Crystal & Space group & Functional & Result \\
\hline
Al2AsIn3P4 & R3m & DFT (LDA) & unit cell volume (hexagonal axes, 30 atoms) 700.3 Å³ \\
rocksalt calcium sulfide & - & DFT (r2SCAN) & unit cell volume (8 atoms) 185.6 Å³; volume per atom 23.20 Å³ \\
gallium nitride (GaN) & - & DFT (r2SCAN) & unit cell volume (Z = 2) 45.73 Å³ \\
Cd2GeSc & P4/mmm & PET-OMat-S (machine-learned potential) & unit cell volume (Z = 1) 81.97 Å³ \\
RbBiF6 & Fm-3m & hybrid DFT (HSE06) & unit cell volume (32 atoms) 892.5 Å³; volume per atom 27.89 Å³ \\
AgAl4Co2Ir & R-3m & SevenNet-l3i5 (machine-learned potential) & unit cell volume (hexagonal axes) 318.8 Å³; number of formula units Z 3 \\
Fe2Ni6Pt & C2/m & DFT-PBEsol & unit cell volume (Z = 2) 201.0 Å³ \\
BaBiNa & Pnma & HSE06+D3 & unit cell volume (Z = 4) 404.3 Å³; volume per atom 33.69 Å³ \\
GeNi3 & Fm-3m & DFT (r2SCAN) & unit cell volume 177.3 Å³; number of formula units Z 4 \\
AuC2K & P42/mmc & WC & unit cell volume 197.3 Å³; number of atoms in the cell 8; volume per atom 24.67 Å³ \\
AgF6Ti & P-1 & hybrid DFT (HSE06) & unit cell volume 125.8 Å³; number of formula units Z 1 \\
Ga4C & P-43m & MACE-MPA-0 (machine-learned potential) & unit cell volume (5 atoms) 83.03 Å³ \\